Calculated properties

## orthorhombic NaBr3 (sodium tribromide) (Pnma)
r2SCAN+rVV10 shifted to the HSE06 gap results
n(0): 2.12
high-frequency relative permittivity: 4.50
n(589 nm): 2.31
optical birefringence (λ → ∞): 0.805
optical anisotropy Δn (589 nm): 1.058
Vd: 7.0

## rhombohedral RbYPo2 (R-3m)
r2SCAN shifted to the HSE06 gap + SOC results
n(0): 2.74
high-frequency relative permittivity: 7.50
n(589 nm): 3.61
optical birefringence (λ → ∞): 0.246
optical anisotropy Δn (589 nm): 0.660
photon energy at which the direct absorption coefficient reaches 1 μm⁻¹: 1.68 eV

## monoclinic RuP3O9 (C2/c)
r2SCAN shifted to the HSE06 gap results
n(0): 1.73
high-frequency relative permittivity: 2.98
n(589 nm): 1.77
optical birefringence (λ → ∞): 0.038
optical anisotropy Δn (589 nm): 0.046
photon energy at which the direct absorption coefficient reaches 1 μm⁻¹: 2.58 eV

## monoclinic BeAs2 (P2_1/c)
r2SCAN shifted to the HSE06 gap results
n(0): 3.16
high-frequency relative permittivity: 9.99
n(589 nm): 3.50
optical birefringence (λ → ∞): 0.135
optical anisotropy Δn (589 nm): 0.301
photon energy at which the direct absorption coefficient reaches 1 μm⁻¹: 1.61 eV